First-principles data

crystal	symmetry	theory	hyperbolic bandwidth [eV]	⟨ε2^inter⟩ (800–2500 nm)
Mg2Sc7	P-31m	DFT (r2SCAN)	0.00	40